tetragonal Y2Pt3CuSi4 (P-4m2, no. 115) / r2SCAN meta-GGA / ΔE_f: -1.1 eV atom⁻¹
CaIrRuSn2 (I-4m2) / revTPSS / ΔE_f: -0.3 eV atom⁻¹